Computed values

When Li2RaTiSe4 (I-42m) is calculated with PET-MAD-S 1.6 (machine-learned potential), the unit cell volume (16 atoms) is 443.0 Å³.

When cubic AlLaO<sub>3</sub> (Pm-3m) is calculated with DFT (PBE), the cell volume (Z = 1) is 55.72 Å³.

When AlCuNiTa (F-43m) is calculated with MACE-MPA-0 (machine-learned potential), the unit cell volume is 217.1 Å³, the number of atoms in the cell is 16 and the volume per atom is 13.57 Å³.

We ran HSE06 hybrid DFT on PtTa (P4/nmm) and found that its volume of the unit cell is 66.49 Å³ and its number of formula units Z is 2.

We ran r2SCAN meta-GGA on Cr3Si-type PtTa<sub>3</sub> and found that its unit cell volume is 138.1 Å³ and its number of formula units Z is 2.

When CsOH (Cmc2<sub>1</sub>) is calculated with HSEsol, the volume of the unit cell is 211.1 Å³ and the number of atoms in the cell is 12.

When Ti<sub>2</sub>TaS<sub>5</sub>Se (P3m1) is calculated with rVV10, the cell volume is 181.8 Å³ and the number of atoms in the cell is 9.

When (CH<sub>4</sub>)<sub>2</sub>(S<sub>6</sub>) (P-3) is calculated with r2SCAN+rVV10, the cell volume (Z = 1) is 233.3 Å³.

When Sm<sub>2</sub>B<sub>3</sub>C<sub>2</sub> (Cmmm) is calculated with r2SCAN meta-GGA, the unit-cell volume (14 atoms) is 180.2 Å³.

We ran r2SCAN+rVV10 on wurtzite LaN and found that its unit cell volume is 86.60 Å³, its number of formula units Z is 2 and its volume per atom is 21.65 Å³.

We ran r2SCAN meta-GGA on NiFe<sub>3</sub>Si (R-3m) and found that its volume of the conventional unit cell (hexagonal axes) is 336.6 Å³ and its number of formula units Z is 6.

When SnGeSi14 (P-42m) is calculated with GFN1-xTB (tight binding), the unit cell volume (16 atoms) is 361.7 Å³.